Computed values

Ga2Al7As9 (space group P31m) by r2SCAN+rVV10 => magnetic moment 0.00 μB per formula unit
Bi2Fe2Co2O9 (space group P21/c) by PBE+U => magnetic moment 0.00 μB per formula unit
Sc2V2Ge2C (space group I4/mmm) by r2SCAN meta-GGA => magnetic moment 0.00 μB per formula unit
CoMn2AuO6 (space group C2/m) by r2SCAN+U (remark: the magnetic order is undecided) => magnetic moment 0.00 μB per formula unit
Ti2MnF9 (space group P-3m1) by PBEsol+SOC => magnetic moment 6.00 μB per formula unit
Li2CoO3 (space group C2/m) by r2SCAN+U => magnetic moment 0.00 μB per formula unit
Cs2LiVI6 (space group P-3m1) by PBEsol+SOC (remark: other calculations of this phase find no net moment) => magnetic moment 2.02 μB per formula unit
ScFe4Si2 (space group Pnnm) by r2SCAN meta-GGA => magnetic moment 0.00 μB per formula unit